DFT results

## monoclinic CoAgRu6 in P2/m
PBEsol+DMFT results
coefficient of the T-linear term in the electronic heat capacity: 39.832 mJ/(mol K²)

## tetragonal ScTiCu4Ga2 in P4/mmm
PBEsol+DMFT results
coefficient of the T-linear term in the electronic heat capacity: 23.432 mJ/(mol K²)

## orthorhombic Ti2Te in Cmcm
PBEsol+DMFT results
coefficient of the T-linear term in the electronic heat capacity: 5.625 mJ/(mol K²)

## Ti4RuAlN2 in P-6m2
PBEsol+DMFT results
coefficient of the T-linear term in the electronic heat capacity: 13.752 mJ/(mol K²)

## tetragonal Ti3Mn2Fe in P4/mmm, -3% biaxial strain in the (001) plane
PBEsol+DMFT results
coefficient of the T-linear term in the electronic heat capacity: 12.768 mJ/(mol K²)

## NbCo3 in I4/mmm, at 1.5 GPa
PBEsol+DMFT results
coefficient of the T-linear term in the electronic heat capacity: 26.520 mJ/(mol K²)

## tetragonal ScCoPt2 in P4/mmm
PBEsol+DMFT results
coefficient of the T-linear term in the electronic heat capacity: 52.24 mJ/(mol K²)

## CoRhNiAg in Cmm2
PBEsol+DMFT results
coefficient of the T-linear term in the electronic heat capacity: 105.48 mJ/(mol K²)

## monoclinic Nb2O3 in C2/c
PBEsol+DMFT results
coefficient of the T-linear term in the electronic heat capacity: 3.025 mJ/(mol K²)

## tetragonal ZrTiPt in P4/nmm
PBEsol+DMFT results
coefficient of the T-linear term in the electronic heat capacity: 4.419 mJ/(mol K²)

## monoclinic Ti4Co2CuIn4 in P2/m
PBEsol+DMFT results
coefficient of the T-linear term in the electronic heat capacity: 22.10 mJ/(mol K²)

## cubic Nb3Au in Pm-3n
PBEsol+DMFT results
coefficient of the T-linear term in the electronic heat capacity: 20.592 mJ/(mol K²)
measured: Sommerfeld coefficient = 22.84 mJ/(mol K²) (A15)

## tetragonal ZrNi4S4 in I-42m
PBEsol+DMFT results
coefficient of the T-linear term in the electronic heat capacity: 61.173 mJ/(mol K²)

## monoclinic RuCuO4 in P2_1/c
PBEsol+DMFT results
coefficient of the T-linear term in the electronic heat capacity: 20.298 mJ/(mol K²)

## orthorhombic CoTeI in Pmmn, +2.4% uniaxial strain along [100], other dimensions held
PBEsol+DMFT results
coefficient of the T-linear term in the electronic heat capacity: 3.771 mJ/(mol K²)

## monoclinic Ir2Co2RhAl5 in C2/m
PBEsol+DMFT results
coefficient of the T-linear term in the electronic heat capacity: 14.04 mJ/(mol K²)